Simulation summary

With HSE06 hybrid DFT, we obtain for Cl8NaPu2Rb (P2/m) a calculated band gap of 3.64 eV. With r2SCAN meta-GGA, we obtain for β-silicon nitride (P63/m) a phonon free energy at 50 K of 116 meV/atom, a phonon free energy at 100 K of 116 meV/atom, a phonon free energy at 200 K of 113 meV/atom, a phonon free energy at 298 K of 107 meV/atom, a phonon free energy at 600 K of 61 meV/atom and a phonon free energy at 1000 K of -49 meV/atom. With r2SCAN meta-GGA, we obtain for AgHf4S8 (R-3m) an E_f of -1.59 eV atom⁻¹. With r2SCAN meta-GGA, we obtain for Rh5Sb3Sr (Cmcm) a ⟨q_Bader⟩(Sr) of 1.46 e, a ⟨q_Bader⟩(Rh) of -0.47 e and a ⟨q_Bader⟩(Sb) of 0.29 e.